Computed values

With r2SCAN+rVV10, we obtain for TiZr$_{2}$S$_{6}$ (C2/m, no. 12) (remark: without LO-TO splitting) a highest phonon wavenumber at q = 0 (without LO–TO splitting) of 352 1/cm.
With r2SCAN+U, we obtain for NiGeF6 (P-31c) (remark: without LO-TO splitting) a highest phonon wavenumber at q = 0 (without LO–TO splitting) of 688 1/cm.